Simulation summary

Crystal & Symmetry & Functional & Remark & Onset of direct absorption at 1 per μm [eV] & Computed onset above band gap [eV] & Onset of direct absorption at 10 per μm [eV] & Direct absorption at 589 nm [per μm] & Efficiency of an ideal solar cell 0.5 μm thick by direct absorption [%] \\
\hline
Be$_{2}$(BO$_{3}$)(OH)·H$_{2}$O & Cc & r2SCAN+rVV10 shifted to the HSE06 gap & - & 7.80 & 0.28 & 8.86 & 0.00 & 0.0 \\
Y(SeO$_{3}$)Cl & Pnma & r2SCAN shifted to the HSE06 gap & - & 6.10 & 0.08 & 6.12 & 0.00 & 0.0 \\
KCoI$_{3}$ & P6$_{3}$/mmc & r2SCAN+U+rVV10 shifted to the HSE06 gap & - & 2.97 & 0.20 & 3.23 & 0.00 & 4.7 \\
Na$_{3}$Tm$_{2}$BiSe$_{6}$ & C2/m & r2SCAN+rVV10 shifted to the HSE06 gap & 4f levels left out & 3.53 & 0.27 & 3.59 & 0.00 & 1.1 \\
KTaSi$_{3}$O$_{9}$ & P-6c2 & r2SCAN shifted to the HSE06 gap & - & 6.08 & 0.02 & 6.28 & 0.00 & 0.0 \\
Co(OH)Cl & P6$_{3}$mc & r2SCAN+U+rVV10 shifted to the HSE06 gap & - & 4.78 & 0.22 & 4.96 & 0.00 & 0.0 \\
CsLiAg2Br4 & I222 & r2SCAN+rVV10 shifted to the HSE06 gap & - & 4.07 & 1.14 & 4.54 & 0.00 & 0.0 \\
SrLaMnTaO$_{6}$ & Pc & r2SCAN+U shifted to the HSE06 gap & - & 4.21 & 0.12 & 4.58 & 0.00 & 0.0 \\